Calculated properties

formula  space group  theory  result
Au7Zn  P2/m, No. 10  GGA-PBEsol  volume of the conventional unit cell (8 atoms) 133.3 Å³
Ca2ZnNSb  P21/m  PET-OMAD-S (machine-learned potential)  volume of the conventional unit cell (10 atoms) 212.3 Å³
spinel cadmium chromium sulfide  -  GGA-PBE  volume of the conventional unit cell (56 atoms) 1098 Å³; volume per atom 19.60 Å³
HoB  R-3m, No. 166  r2SCAN+D4  volume of the conventional unit cell (hexagonal axes) 197.9 Å³; number of formula units Z 6
chalcopyrite AuInS2  -  r²SCAN  volume of the conventional unit cell 386.7 Å³; number of atoms in the cell 16
ZrWPBr  Pmm2  PET-OMAD-S (machine-learned potential)  volume of the conventional unit cell 95.47 Å³; number of formula units Z 1
Hf6Pt2O  I4/mmm, No. 139  r²SCAN  volume of the conventional unit cell 324.4 Å³; number of formula units Z 2
sodium thioarsenate (Na3AsS4)  Pmn21, No. 31  r²SCAN  volume of the conventional unit cell (Z = 2) 429.7 Å³
Ta3Li2  I4/mmm, No. 139  GGA-PBEsol  volume of the conventional unit cell (Z = 2) 171.3 Å³; volume per atom 17.13 Å³
TlNbCl6  C2/c, No. 15  r2SCAN+rVV10  volume of the conventional unit cell 822.1 Å³; number of formula units Z 4; volume per atom 25.69 Å³
CoNi2WO6  R3, No. 146  PET-OMat-S (machine-learned potential)  volume of the conventional unit cell (hexagonal axes, 30 atoms) 323.9 Å³
PbYAgS3  C2/m, No. 12  r²SCAN  volume of the conventional unit cell 556.1 Å³; number of atoms in the cell 24
Ca3Au2Bi2  Cmmm, No. 65  r²SCAN  volume of the conventional unit cell (14 atoms) 376.2 Å³
Mg4ZnO5  R-3m  GGA-PBE  volume of the conventional unit cell (hexagonal axes) 291.1 Å³; number of formula units Z 3
InGa2NAs2  Imm2, No. 44  r²SCAN  volume of the conventional unit cell 240.0 Å³; number of atoms in the cell 12
Li7Hf14N18  C2/m, No. 12  r²SCAN  volume of the conventional unit cell 858.0 Å³; number of atoms in the cell 78; volume per atom 11.00 Å³